Crystal & Symmetry & System & Method & Remark & Result \\
\hline
La6UO12 & No. 148 & at T = 300 K & r2SCAN & - & cutoff frequency for 50% of the phonon heat transport in 100 nm grains 60 cm^-1; cutoff frequency for 90% of the phonon heat transport in 100 nm grains 160 cm^-1 \\
Y8AsTe3S3 & No. 166 & - & r²SCAN+rVV10 & - & shear modulus 43.0 GPa; modulus of elasticity 108 GPa; Poisson's ratio 0.25; D_calc 5.39 g cm⁻³; modulus of hydrostatic compression 73.2 GPa; universal anisotropic index 0.92 \\
ScSbO3 & No. 148 & start: r²SCAN, carriers: holes & G0W0@r²SCAN, with spin-orbit coupling where it matters, at 300 K & - & hole DOS effective mass (G0W0) 1.65 mₑ \\
MgHfZrAg & P4mm & - & TM & - & power reflection coefficient at 589 nm 61.42 %; RI at 589 nm 2.757; extinction coefficient at 589 nm 3.804; RI at 193 nm 1.166; extinction coefficient at 193 nm 1.899 \\
chalcopyrite CuBSe2 & I-42d & Co on Cu's site & r²SCAN with HSE06 band edges & - & (0/+) CTL above the VBM 0.57 eV; (0/+) CTL below the CBM 1.82 eV; (-/0) CTL above the VBM 2.37 eV; (-/0) CTL below the CBM 0.03 eV \\
Ti2Ag2CoCuAl2 & No. 115 & - & r2SCAN & doubtful & softest optical mode frequency at q = 0 (negative if unstable) 53.89 cm^-1 \\
SrVTeO6 & P-31c & - & r2SCAN & - & shortest Te–O bond length 1.93 angstrom; shortest V–O bond length 1.93 angstrom; shortest Sr–O bond length 2.56 angstrom \\
Ag2ZnSiTe4 & No. 82 & - & PBEsol & - & C13 43.47 GPa; C33 62.39 GPa; C44 24.47 GPa; ν_VRH 0.341; speed of sound (longitudinal, polycrystalline) 3.569 km/s; shear sound speed (polycrystalline) 1.753 km/s \\